DFT results

Compound, Symmetry, Case, Method, Remark, Result
Mg₃TiRh₄, "P4/mmm, tetragonal", -, GGA-PBEsol, -, elastic tensor component C33 218.2 GPa; elastic tensor component C44 80.90 GPa; Hill-averaged Poisson ratio 0.287; longitudinal wave velocity of the polycrystalline aggregate 5.685 km s⁻¹; polycrystalline transverse sound velocity 3.108 km s⁻¹; elastic Debye temperature θD 423.8 K
MgAg2In, P63/mmc, -, r2SCAN meta-GGA, -, imaginary part of the interband dielectric function at 0.5 eV 18; imaginary part of the interband dielectric function at 0.75 eV 14; imaginary part of the interband dielectric function at 1 eV 9.5; imaginary part of the interband dielectric function at 1.25 eV 9.7; imaginary part of the interband dielectric function at 1.5 eV 15; imaginary part of the interband dielectric function at 2 eV 32
Na₃Eu₃Bi₂Sb, "P6̄2m, hexagonal", 121Sb nuclear gamma resonance (NGR) spectrum, r2SCAN+rVV10, -, Sb Mössbauer shift δ (w.r.t. InSb) 1.35 mm/s; antimony nuclear quadrupole coupling e²Qq 3.05 mm/s; Vzz at the Sb nucleus -6.96 ×10²¹ V/m²; (Vxx − Vyy)/Vzz at the Sb site 0.00
glaserite-type tripotassium sodium diselenate, -, -, r2SCAN+rVV10, -, modulus of rigidity 23 GPa; Young's modulus (Y) 58 GPa
Ca5In2Ga2, Cmce, -, r2SCAN meta-GGA, -, volume-normalized absorption cross section of a small nanosphere in water (400–700 nm) 26 μm²/μm³; volume-normalized absorption cross section of a small nanosphere in water (700–1350 nm) 7.7 μm²/μm³
amorphous As45S34Se21, -, -, r2SCAN meta-GGA, a learned potential made the glass, static relative permittivity εr 10.329
Ta₃MoN₂, "P3m1, trigonal", "(0001) biaxial strain, ε = -3%", r2SCAN meta-GGA, -, volume per atom 12.8 Å³/atom
Mg₂ScTaO₆, "R3, rhombohedral", -, r2SCAN meta-GGA, -, effective mass of electrons 3.00 m₀
CeRuSi₃, "I4mm, tetragonal", "(100) surface, 10.4 Å thick film", r2SCAN meta-GGA, -, N(E) within ~0.2 eV of EF 0.980 states/eV per atom
SrPb, "Cmcm, orthorhombic", "(110) surface, Sr-terminated, with Pb beneath", r2SCAN meta-GGA, -, scalar surface stress ½ Tr f (positive if tensile) 0.1 N/m
La₂Pd₂Cu, "Immm, orthorhombic", "(100) surface, 9.1 Å thick film", PBEsol+DMFT, -, max. long-lived d moment (PM state) 0.006 μ_B; instantaneous d-shell moment (maximum over sites) 0.738 μ_B; quasiparticle mass enhancement 1.005
GdHSe, "P6̄m2, hexagonal", -, r2SCAN shifted to the HSE06 gap, -, computed excess of the optical onset over the energy gap 0.55 eV; direct absorption edge (α = 10 μm⁻¹) 3.36 eV; coefficient of direct absorption for 589 nm light 0.00 per μm; theoretical maximum power conversion efficiency of a 0.5 μm thick solar cell from direct absorption 4.6 %
ilmenite-type magnesium metagermanate, "R3̄, rhombohedral", N atom occupying an O lattice site, HSE06 hybrid DFT, further charges may be stable, (2+/3+) triple donor level above the valence band 1.57 eV; (2+/3+) triple donor level below the conduction band 4.37 eV; (0/2+) transition level above the valence band 1.75 eV; (0/2+) transition level below the conduction band 4.19 eV; (1−/0) acceptor level above the valence band 2.89 eV; (1−/0) acceptor level below the conduction band 3.04 eV
Yb2PI, R-3m, -, r2SCAN+rVV10, -, computed E_gap with SO coupling 0.00 eV
Ge₃(PO₄)F₃, "P1, triclinic", hole carriers, HSE06 + spin-orbit coupling, -, max. power factor/τ (T = 300 K) 10 ×10¹⁰ W/(m K² s); max. power factor/τ (T = 600 K) 21 ×10¹⁰ W/(m K² s); max. power factor/τ (T = 900 K) 25 ×10¹⁰ W/(m K² s)
Y₈Si₃PS₄, "R3̄m, rhombohedral", -, r2SCAN meta-GGA, -, free-carrier plasma energy without interband screening 2.91 eV; minimum Drude plasma frequency over polarization directions 2.82 eV; lowest plasmon excitation energy 16.50 eV; total solar absorptance of an opaque surface 63 %; luminous transmittance of a 10 nm thick film 44 %; hyperbolic spectral bandwidth Δ(ħω) 0.00 eV
MgCdSeTe, Cc, "(010) surface, 4.4 Å film", DFT-LDA, doubtful: it includes the strain energy of another functional's geometry, surface energy 0.35 J m-2
PIO₄, "C2/c, monoclinic", -, HSE06 hybrid DFT, -, "computed Eg^dir 4.09 eV; computed E_gap with SO coupling 4.03 eV; computed direct gap Eg,dir with spin-orbit coupling included 4.09 eV"
Ga₄BAs₅, "R3m, rhombohedral", -, GGA-PBEsol, -, elastic tensor component C44 42.99 GPa; Hill-averaged Poisson ratio 0.248; empirical Vickers hardness estimate 7.012 GPa; longitudinal wave velocity of the polycrystalline aggregate 5.111 km s⁻¹; polycrystalline transverse sound velocity 2.960 km s⁻¹; elastic Debye temperature θD 355.6 K
Ba₂InSn, "P2₁/m, monoclinic", "(001) surface, Ba-terminated, with Sn beneath, from the bulk band edges", r2SCAN meta-GGA, -, conduction band minimum below the vacuum level 1.70 eV
YScZr, "I4mm, tetragonal", -, GGA-PBEsol, doubtful, room-temperature resistivity 105.9 μΩ·cm
rhenium monosilicide, "P4/nmm, tetragonal", (110) surface, r2SCAN meta-GGA, -, work function Φ 4.77 eV
FeBeB, "Pnma, orthorhombic", -, r2SCAN meta-GGA, -, formation energy -0.12 eV per atom
Mg₃YCu₈, "Cm, monoclinic", "Ag atom occupying a Cu lattice site (site 1 of 4), 1/24 substitution", PET-OMat-S (machine-learned potential), -, energy of substitution 0.22 eV
Sr₃Si₂P₄, "C2/c, monoclinic", -, HSE06 + spin-orbit coupling, -, Seebeck coefficient at zero doping and 900 K with 1/τ(E) ∝ DOS(E) -834 uV/K
WMoS3Se, Cm, "neutral Mo interstitial, 36-atom cell, from the pure elements", DFT-LDA, doubtful: it includes the strain energy of another functional's geometry, formation enthalpy 3.49 eV
SrBr₂(001) [P4/n] with a ZnP₂(001) [P4₃2₁2] overlayer, -, -, r2SCAN+rVV10, -, work of interfacial separation 0.52 J m-2; shortest film–substrate distance 2.58 angstrom; interface dipole potential 0.36 eV
KTaO3, Pm-3m, -, r2SCAN shifted to the HSE06 gap, -, direct absorption edge (α = 10 μm⁻¹) 4.44 eV; coefficient of direct absorption for 589 nm light 0.00 per μm; theoretical maximum power conversion efficiency of a 0.5 μm thick solar cell from direct absorption 0.0 %
La₂RuCuZn, "P2₁/m, monoclinic", -, r2SCAN meta-GGA, -, average QTAIM atomic volume of La 24.7 Å3; average QTAIM atomic volume of Ru 23.9 Å3; average QTAIM atomic volume of Cu 17.1 Å3; average QTAIM atomic volume of Zn 23.1 Å3
LuSc₂InN₄, "I4/mmm, tetragonal", -, PET-OMAD-S (machine-learned potential), -, min. optical phonon freq. at Γ (imag. as negative) 150.1 1/cm; average lattice thermal conductivity at room temperature 11.02 W/(m K); 300 K lattice thermal conductivity (LTC) transverse to the c axis 11.44 W/(m K); lattice contribution to the c-axis thermal conductivity at room temperature 10.16 W/(m K); Tr(κL)/3 at room temperature with zero isotopic mass variance 11.02 W/(m K)
CaAg₄Zn₂, "I4/mmm, tetragonal", -, r2SCAN meta-GGA, -, Tc (μ* = 0.10) 0.33 K; Tc (μ* = 0.16) 0.00 K
HfPd₅Zn₄, "P4/mmm, tetragonal", -, r2SCAN meta-GGA, -, hyperbolic spectral bandwidth Δ(ħω) 0.00 eV; mean interband ε″ (800–2500 nm) 35